Simulation summary

Formula  Symmetry  Theory  Result
PdAu2Zn2  R-3m  r2SCAN  nearest-neighbour bond length d(Au–Zn) 2.62 Å; nearest-neighbour bond length d(Pd–Zn) 2.66 Å
BaAgGaF6  P312  r2SCAN  nearest-neighbour bond length d(Ga–F) 1.90 Å; nearest-neighbour bond length d(Ag–F) 2.42 Å; nearest-neighbour bond length d(Ba–F) 2.62 Å
Sc3TaMn8  P1  r2SCAN  shortest Mn–Mn distance 2.50 Å; nearest-neighbour bond length d(Ta–Mn) 2.88 Å; nearest-neighbour bond length d(Sc–Mn) 2.90 Å
LaCrGe3  P63/mmc  r2SCAN  shortest Ge–Ge distance 2.56 Å; nearest-neighbour bond length d(Cr–Ge) 2.58 Å; nearest-neighbour bond length d(La–Ge) 3.12 Å
CaAu4Al  Cmcm  r2SCAN  nearest-neighbour bond length d(Au–Al) 2.50 Å; shortest Au–Au distance 2.79 Å; nearest-neighbour bond length d(Ca–Au) 3.02 Å
LaFeTh2N5  I4/mcm  r2SCAN  nearest-neighbour bond length d(Fe–N) 1.84 Å; nearest-neighbour bond length d(Th–N) 2.37 Å; nearest-neighbour bond length d(La–N) 2.82 Å
MgPdPt  Pnma  r2SCAN  nearest-neighbour bond length d(Mg–Pd) 2.70 Å; shortest Pt–Pt distance 2.73 Å
PdCu2Au2  Cmc21  r2SCAN  nearest-neighbour bond length d(Cu–Au) 2.52 Å; nearest-neighbour bond length d(Pd–Cu) 2.65 Å
PdCuZnGa  F-43m  r2SCAN  nearest-neighbour bond length d(Cu–Zn) 2.60 Å; nearest-neighbour bond length d(Pd–Ga) 2.60 Å; nearest-neighbour bond length d(Pd–Zn) 2.60 Å
C9H10ClF2NPd  P-1  r2SCAN+rVV10  nearest-neighbour bond length d(H–C) 1.08 Å; nearest-neighbour bond length d(C–F) 1.35 Å; shortest C–C distance 1.38 Å; nearest-neighbour bond length d(N–C) 1.47 Å; nearest-neighbour bond length d(Pd–C) 1.96 Å; nearest-neighbour bond length d(Pd–Cl) 2.34 Å
Li6Ti2O7  P-1  r2SCAN  nearest-neighbour bond length d(Ti–O) 1.83 Å; nearest-neighbour bond length d(Li–O) 1.93 Å
UO2(H3PO2)(H2PO2)2  P212121  r2SCAN  nearest-neighbour bond length d(H–O) 1.01 Å; nearest-neighbour bond length d(H–P) 1.40 Å; nearest-neighbour bond length d(P–O) 1.50 Å; nearest-neighbour bond length d(U–O) 1.78 Å
Ca8Au2N3  C2/m  r2SCAN  nearest-neighbour bond length d(Ca–N) 2.41 Å; nearest-neighbour bond length d(Ca–Au) 2.95 Å
La2Au12Si7  P-3  r2SCAN  nearest-neighbour bond length d(Au–Si) 2.45 Å; nearest-neighbour bond length d(La–Au) 3.26 Å
Lu3BiSn4O14  R-3m  r2SCAN  nearest-neighbour bond length d(Sn–O) 2.04 Å; nearest-neighbour bond length d(Lu–O) 2.22 Å; nearest-neighbour bond length d(Bi–O) 2.35 Å
BiGaSe3  P21/m  r2SCAN+rVV10  nearest-neighbour bond length d(Ga–Se) 2.32 Å; nearest-neighbour bond length d(Bi–Se) 2.82 Å
EuNi4B  P6/mmm  r2SCAN  nearest-neighbour bond length d(Ni–B) 2.02 Å; shortest Ni–Ni distance 2.48 Å; nearest-neighbour bond length d(Eu–Ni) 2.88 Å
Sc2SbSe  Pnma  r2SCAN  nearest-neighbour bond length d(Sc–Se) 2.62 Å; nearest-neighbour bond length d(Sc–Sb) 2.97 Å
Y2Fe2CP2  C2/m  r2SCAN  nearest-neighbour bond length d(Fe–C) 1.80 Å; nearest-neighbour bond length d(Fe–P) 2.24 Å; nearest-neighbour bond length d(Y–C) 2.54 Å
Zr2IrPt  Pmc21  r2SCAN  nearest-neighbour bond length d(Zr–Ir) 2.66 Å; nearest-neighbour bond length d(Zr–Pt) 2.76 Å
Bi2CrSe4  C2/m  r2SCAN+rVV10  nearest-neighbour bond length d(Cr–Se) 2.53 Å; nearest-neighbour bond length d(Bi–Se) 2.77 Å
NaS3  P21/c  r2SCAN  shortest S–S distance 1.97 Å; nearest-neighbour bond length d(Na–S) 2.86 Å
C14H10BrN3O3S  P-1  r2SCAN+rVV10  nearest-neighbour bond length d(C–S) 1.67 Å; nearest-neighbour bond length d(C–Br) 1.90 Å
TaVAl  Imma  r2SCAN  shortest V–V distance 2.49 Å; shortest Al–Al distance 2.54 Å; nearest-neighbour bond length d(Ta–Al) 2.94 Å